DFT results

In$_6$NP$_5$ (space group C222) / DFT-PBE / cell volume V: 586.0 Å³ / number of atoms in the cell: 24 / volume per atom: 24.42 Å³
Zr2NTe (space group P4/mmm) / DFT-PBE / cell volume V (4 atoms): 78.19 Å³
Ag$_4$Al$_5$ (space group I4/mmm) / EAM (force field) / cell volume V (18 atoms): 300.3 Å³
AlFeB2O6 (space group R-3) / DFT (r2SCAN) (remark: not the ground state) / cell volume V (hexagonal axes, 30 atoms): 253.6 Å³ / volume per atom: 8.454 Å³
Zr$_2$TiNi (space group P4/mmm) / DFT-PBEsol / cell volume V: 70.29 Å³ / number of formula units Z: 1
PtW$_2$N$_3$ (space group P$\bar{6}$m2) / DFT (r2SCAN) / cell volume V: 66.12 Å³ / number of formula units Z: 1
Hf3Cu4Ge2 (space group P-62m) / DFT (r2SCAN) / cell volume V (Z = 1): 138.5 Å³
Cs$_2$CaLaBr$_6$ (space group R3m) / DFT (r2SCAN) / cell volume V (hexagonal axes, 60 atoms): 2351 Å³